crystal & symmetry & system & method & remark & result \\
\hline
CmRhIr & Imma & - & DFT-r2SCAN & - & interband ε2 (0.5 eV) 80; interband ε2 (0.75 eV) 72; interband ε2 (1 eV) 62; interband ε2 (1.25 eV) 57; interband ε2 (1.5 eV) 44; interband ε2 (2 eV) 29 \\
nickel iodide & R-3m & - & r²SCAN+U+rVV10 & - & calculated layer band gap 1.65 eV; calculated layer least direct gap within one spin 2.24 eV; calculated layer band gap with spin-orbit coupling 1.31 eV \\
CsTlFe2Cl8 & C2/m & - & r²SCAN+U+rVV10 & - & calculated band gap 2.59 eV \\
Mg2Ag2Al & Immm & - & DFT-r2SCAN & - & formation energy -0.11 eV/atom \\
LiAlTeSe & Pna21 & - & HSE06+D3 & - & formation energy -1.00 eV/atom \\
CuCd5 & P4/mmm & - & DFT-r2SCAN & - & calculated band gap 0.00 eV \\
ScRhIr6 & Fm-3m & - & DFT-r2SCAN & - & states at Fermi level with spin-orbit coupling 0.69 per eV per atom; cohesive energy with spin-orbit coupling 6.32 eV/atom \\
lanthanum(0001) (P6_3/mmc) on a MgO2H2(0001) (P-3m1) substrate & - & - & r²SCAN+rVV10 with HSE06 band edges & this method failed a lab check: a barrier's change between two metals on one substrate & electron barrier 1.34 eV; hole barrier 5.20 eV \\
Pd2Se3 & Cmcm & sheet, 2 ML & PET-OMAD-S+D3(BJ) (machine-learned potential) & - & cleavage energy 0.74 J/m2 \\
Ba2CaUO6 & C2/m & Nb-for-U substitution (NbU) & r²SCAN with HSE06 band edges & - & emission width at 300 K (electron capture at charge 0) 0.61 eV \\
Yb4Mg4Fe3H22 & P-43m & holes & HSE06 with spin–orbit coupling & The holes are so heavy that they may hop rather than move in bands, which the calculation assumes & Seebeck coefficient at 900 K (doping 1e+18 per cm³) -827 μV/K; Seebeck coefficient at 900 K (doping 1e+21 per cm³) 439 μV/K \\
FrAuSe2 & P4/mbm & - & r²SCAN+rVV10 & - & electrons per atom (filled shells, Au 5d) 9.2; band centre from the valence band top (filled shells, Au 5d) -4.28 eV; electrons per atom (filled shells, Se 4p) 4.7; band centre from the valence band top (filled shells, Se 4p) -2.07 eV \\